Computed values

## tetragonal HfTiWN3 (#107)
r2SCAN+SOC results
unit-cell volume (Z = 2): 126.9 Å³

## CoPtPAs (Pmm2)
DFT-PBEsol results
volume of the conventional unit cell: 115.7 Å³
number of formula units Z: 2

## tetragonal Fe5Pb (#123)
MS1 results
volume of the unit cell (6 atoms): 85.07 Å³

## orthorhombic NbMn2Fe4Ga6 (#71)
DFT-r2SCAN results
volume of the unit cell (26 atoms): 357.5 Å³
volume per atom: 13.75 Å³

## rhombohedral MgSn2As2 (#166)
AM05 results
cell volume (hexagonal axes): 362.9 Å³
number of atoms in the cell: 15

## W2Mo2Se7S (P1)
r2SCAN+D3(BJ) results
unit-cell volume: 242.4 Å³
number of atoms in the cell: 12

## trigonal ordered Sn0.125Si0.875 (#156)
SCAN results
unit cell volume: 172.8 Å³
number of atoms in the cell: 8

## rhombohedral Sn2AlTaO6 (#148)
DFT-PBEsol results
volume of the conventional unit cell (hexagonal axes): 354.3 Å³
number of formula units Z: 3
volume per atom: 11.81 Å³

## tetragonal MoRu3Cu2 (#123)
DFT-HSE06 results
cell volume V: 79.81 Å³
number of atoms in the cell: 6
volume per atom: 13.30 Å³

## monoclinic Ho2MgTiO6 (#11)
DFT-PBEsol results
unit cell volume (Z = 2): 221.2 Å³

## NaBeN (P63/mmc)
r2SCAN+rVV10 results
unit cell volume: 58.98 Å³
number of formula units Z: 2

## hexagonal BaSn3 (#194)
r2SCAN+rVV10 results
unit cell volume: 252.2 Å³
number of formula units Z: 2

## HfNbRuZn (I4/mmm)
DFT-HSE06 results
conventional cell volume: 265.8 Å³
number of formula units Z: 4

## orthorhombic Ba15Cu8PdW8O48 (#25)
r2SCAN+U results
unit-cell volume (80 atoms): 1091 Å³

## orthorhombic YNiC2 (#38)
DFT-r2SCAN results
unit cell volume: 96.97 Å³
number of formula units Z: 2

## cubic ordered Zr0.75Ti0.25Se2 (#215)
DFT-HSE06 results
unit cell volume (12 atoms): 277.3 Å³

## tetragonal AuGaS2 (#122)
PET-OMat-S (machine-learned potential) results
cell volume: 349.0 Å³
number of formula units Z: 4
volume per atom: 21.81 Å³

## monoclinic LaCe2Ge (#11)
DFT-r2SCAN results
conventional cell volume (8 atoms): 219.4 Å³

## rhombohedral AgCu (#166)
MEAM (force field) results
unit cell volume (hexagonal axes, Z = 3): 88.24 Å³
volume per atom: 14.71 Å³

## monoclinic RhSbS3 (#11)
r2SCAN+D3(BJ) results
volume of the conventional unit cell: 204.7 Å³
number of formula units Z: 2

## cubic CsAu (#198)
DFT-r2SCAN results
volume of the unit cell (Z = 4): 326.7 Å³
volume per atom: 40.84 Å³

## Mg2Nb2S7 (C2/m)
DFT-HSE06 results
unit cell volume: 546.2 Å³
number of atoms in the cell: 22

## triclinic GaPS2Se2 (#1)
DFT-PBEsol results
unit-cell volume (6 atoms): 142.3 Å³

## tetragonal W4MnFeB4 (#83)
SevenNet-l3i5 (machine-learned potential) results
volume of the conventional unit cell (Z = 1): 106.4 Å³